Simulation summary

1. Ru₃Si₂Ta₂ (R3m), neutral Si-on-Ru antisite defect (site 1 of 3), 28-atom cell: PBEsol (remark: doubtful: the moment doesn't fit the electron count, so bands are partly filled on this k-mesh) total spin moment per cell 0.654 μ_B, largest single-site spin moment (m_max) 0.058 μ_B
2. D03-ordered triiron aluminide, substitutional Ge on the Al site, 1 in 8: MVS (remark: doubtful) total spin moment per cell 61.54 μ_B
3. InCrGaF6 (C2), neutral F interstitial, 27-atom cell: r²SCAN+rVV10 total spin moment per cell 11 μ_B, largest single-site spin moment (m_max) 3.284 μ_B
4. Mn2Cr3FeO8 (R-3m), neutral Cr vacancy, 28-atom cell: PBEsol total spin moment per cell 2.005 μ_B, largest single-site spin moment (m_max) 3.750 μ_B